DFT results

r²SCAN gives Cu₂HfP₂ (P3̄m1, no. 164) ((0001) in-plane biaxial strain of -1.5%) (remark: without LO-TO splitting) an ω_max(Γ) of 364 cm^-1.
HSE predicts that Mo3N (P6322) has a mean atomic volume of 12.9 Å³ per atom.
vdW-DF2 gives PdNi5 (C2/m) an average DOS within approximately ±0.2 eV of the Fermi level of 1.589 states/eV per atom, a spin polarization near the Fermi level of -78.80 % and a largest single-site spin moment (m_max) of 0.641 μ_B.
r²SCAN predicts that MgAu2O4 (I41/a) has a calculated smallest direct gap including spin–orbit coupling (SOC) of 1.71 eV.
r²SCAN gives BaSb2B2O7 (R32) a maximum longitudinal piezoelectric modulus e of 0.07 C/m2, an effective d33 along the optimum direction of 1.2 pC/N, a max. shear d coefficient of 11.8 pC/N, a magnitude of the hydrostatic piezoelectric strain constant of 0.0 pC/N, an effective g33 along the optimum direction of 9.7 mV m/N and a highest thickness coupling coefficient k_t² of 0.0 %.
r2SCAN+rVV10 gives Y4Bi3Sb (P2/c) an ωp of 2.07 eV, a root-mean-square Fermi velocity of 6.64 ×10⁵ m/s, a ρλ of 79.0 ×10⁻¹⁶ Ω m², a minimum unscreened plasma frequency of 2.01 eV, a largest principal plasma frequency of 2.17 eV and a ρλ product along the best axis of 72.2 ×10⁻¹⁶ Ω m².
GGA-PBEsol predicts that BaPd₂Si₂ (P4/nmm, no. 129) has a lowest ω_opt(Γ) (< 0 if imaginary) of 77.88 cm^-1.
r²SCAN predicts that the (11-1) surface of HfTi4N (C2/c) has a surface energy per unit area of 2.27 J m⁻².
r2SCAN+rVV10 with HSE06 band edges gives a Pd(100) contact to GaTe monolayer (remark: this method failed a lab check: a barrier's change between two contacts, against spectra) an n-type Schottky barrier height of 0.974 eV and a p-type Schottky barrier height of 1.148 eV.
r2SCAN+rVV10 predicts that CuGeS3 (P21/m) has a mean atomic volume of 20.5 Å³ per atom.
r2SCAN+rVV10 with HSE06 band edges predicts that R-3m MoB2(01-12) on I41/amd LuVO4(100) (remark: this method failed a lab check: a barrier's change between two metals on one substrate) has an n-type Schottky barrier height of 0.47 eV and a p-type Schottky barrier height of 3.95 eV.
r²SCAN predicts that Mg2RuSi2 (C2/m) has a second-order elastic constant C46 of -0.1 GPa.
r²SCAN gives GaNbRhRu (F4̄3m, no. 216) a R at λ = 450 nm of 57 %, a R at λ = 550 nm of 51 %, a R at λ = 633 nm of 51 % and a R at λ = 650 nm of 50 %.
r2SCAN with HSE06 band edges gives a Cl-on-S substitution in AsCoS (Pmn2₁, no. 31) (in the growth regime where the defect forms most readily) (remark: further charges may be stable) a defect formation enthalpy with the Fermi energy at midgap of 1.57 eV.
r2SCANh predicts that CN₂Zn (I4̄2d, no. 122) (at 2 GPa) has a calculated smallest direct gap of 5.135 eV.
r2SCAN with HSE06 band edges predicts that O vacancy in SrAs2O6 (P-31m) has a no. of unpaired e⁻ (charge +2) of 0.00, a no. of unpaired e⁻ (charge +1) of 1, a no. of unpaired e⁻ (charge 0) of 0.00, a no. of unpaired e⁻ (charge -1) of 1 and a no. of unpaired e⁻ (charge -2) of 0.00.
r²SCAN gives thortveitite-type Co₂O₇P₂ an a of 6.506 Å, a lattice constant b of 8.333 Å, a c-axis lattice parameter of 4.471 Å, a theoretical density of 4.104 g/cm^3, a mean nearest-neighbour (NN) spacing of 1.622 Å and a lattice parameter β (conventional cell) of 103.0 °.
r²SCAN gives ZrRuTe (F-43m) (at 300 K) a phonon thermal conductivity (κph) of 18 W/(m K), an isotopically pure lattice thermal conductivity of 20 W/(m K), a lattice thermal conductivity of a polycrystal with 100 nm grains of 11 W/(m K), a lattice thermal diffusivity (D_lat) of 9.8 mm²/s, a volumetric specific heat at constant volume of 1.88 MJ/(m³ K) and a heat-capacity-weighted anharmonic phonon linewidth as a percentage of frequency of 0.34.
r2SCAN+rVV10 shifted to the HSE06 gap gives C12H23N2P (Cmc21) a RI at 589 nm (along a) of 1.62, a nb(589 nm) of 1.83 and an index of refraction along c at a wavelength of 589 nm of 1.68.
r2SCAN with spin–orbit coupling predicts that holes in CdIn2Se4 (I-42m) has a maximum S²σ/τ at 300 K for abs(S) ≥ 100 μV/K of 8.6 ×10¹⁰ W/(m K² s).
r2SCAN+U+rVV10 predicts that Ca₃Mo₂O₇ (Cc, no. 9) has a theoretical density of 4.66 g/cm^3 and a ΔE vs. competing phases of 15 meV atom⁻¹.
r2SCAN+rVV10 gives Ta₄Te₄V (Pbam, no. 55) a N(EF) with SOC of 0.28 per eV per atom.
r2SCAN+U predicts that ZnNi3O7 (R-3) has a total magnetic moment per atom of 0.00 μB per atom.
r²SCAN predicts that LiRbS₃Zr (P2₁/m, no. 11) has an electric field gradient (EFG) Vzz at rubidium nuclei of -3.70 ×10²¹ V/m², an asymmetry parameter of the electric field gradient at Rb of 0.83, a Rb quadrupolar coupling magnitude of 11.9 MHz, a highest NQR transition frequency for Rb of 6.62 MHz, an electric field gradient (EFG) Vzz at lithium nuclei of 0.022 ×10²¹ V/m² and an asymmetry parameter of the electric field gradient at Li of 0.74.
r2SCAN+rVV10 gives I4/mmm Bi2O2Te(103) on P-4m2 AlInAs2(100) [zincblende (110)] a separation work of 0.918 J m⁻², a shortest nearest-neighbor distance across the interface of 1.77 Å and an interface dipole of -0.447 eV.
r²SCAN gives Sr3Ag2O5 (Immm) a visible light transmittance of a 10 nm film of 88 %, a hyperbolic bandwidth of 1.74 eV and an absorptive part ε2 of the interband dielectric function averaged from 800 to 2500 nm of 3.6.
r²SCAN gives Cd2Ge2PAs3 (C2) a ΔHf of -0.16 eV atom⁻¹.
r²SCAN gives tulameenite (CuFePt₂) a total magnetic moment per atom of 0.95 μB per atom.
HSE06+D3(BJ) gives H₃NaO₂ (Pbca, no. 61) a calculated width of the largest electronic gap close to EF of 6.079 eV and a calculated E_gap (HOMO-LUMO) of 6.079 eV.
r2SCAN+D4 gives GeLiSe₂ (P2₁/c, no. 14) a modulus of rigidity of 13 GPa and a tensile modulus of 34 GPa.
r2SCAN+U predicts that CeCl₆Rb₂Tl (P2₁/c, no. 14) has a local magnetic moment on Ce of 0.99 μ_B.
HSE gives CuAsTe (C2/m) a calculated band gap of 0.00 eV.